DFT results

Crystal & Symmetry & Case & Functional & Formation energy with Fermi level at valence band top (charge +1) [eV] & Formation energy with Fermi level at valence band top (charge -1) [eV] \\
\hline
Be$_2$SeS & I-42d & S-site Cl (ClS), optimal growth conditions for forming the defect & r2SCAN with HSE06 band edges & -1.02 & 5.89 \\